Simulation summary

| formula | space group | theory | result |
|---|---|---|---|
| CsNbTeO$_{6}$ | Ima2, #46 | r²SCAN | conventional cell volume (36 atoms) 553.7 Å³ |
| ordered Al$_{0.5}$In$_{0.5}$Sc | Pmmm, #47 | r²SCAN | conventional cell volume (4 atoms) 83.08 Å³; volume per atom 20.77 Å³ |
| CoIn | Pm-3m | r²SCAN | cell volume V 30.04 Å³; number of atoms in the cell 2 |
| Ag4AlGa3Te8 | C2 | GGA-PBEsol | volume of the conventional unit cell 955.1 Å³; number of formula units Z 2 |
| intermetallic W$_{3}$Ag | Cmmm, #65 | r²SCAN+rVV10 | conventional cell volume 127.5 Å³; number of formula units Z 2 |
| ordered InAs$_{0.5}$P$_{0.5}$ | P$\bar{4}$m2, #115 | r²SCAN+D3(BJ)-ATM | conventional cell volume 107.1 Å³; number of atoms in the cell 4 |
| NbMoRuC | P-6m2 | DFT-LDA | unit-cell volume (8 atoms) 103.3 Å³ |
| rubidium lithium zinc oxide RbLiZnO$_{2}$ | P3m1, #156 | GGA-PBEsol | unit-cell volume (Z = 1) 66.38 Å³ |
| HfO2 | Pca21 | WC | unit cell volume (12 atoms) 131.7 Å³; volume per atom 10.97 Å³ |
| tin tantalum oxide Sn$_{2}$Ta$_{2}$O$_{7}$ | Fd$\bar{3}$m, #227 | GGA-PBEsol | conventional cell volume (Z = 8) 1194 Å³ |
| FeB-type YPt | Pnma | MACE-MPA-0 (a learned potential that was trained on PBE), at its own relaxed structure and not DFT's | cell volume (8 atoms) 179.6 Å³ |
| IrB | I41md | PET-OMAD-S (machine-learned potential) | cell volume V (8 atoms) 83.76 Å³ |
| Ca3MgSi6 | Pm | r²SCAN | unit cell volume (10 atoms) 244.5 Å³ |
| IrAsSe | P2$_{1}$3, #198 | r²SCAN | unit cell volume 213.0 Å³; number of formula units Z 4; volume per atom 17.75 Å³ |
| Pb$_{4}$SSe$_{3}$ | Pmmm, #47 | SCAN | unit cell volume 227.0 Å³; number of formula units Z 1 |
| intermetallic LaY$_{4}$Cu | P4/mmm, #123 | GGA-PBEsol | conventional cell volume (6 atoms) 167.5 Å³ |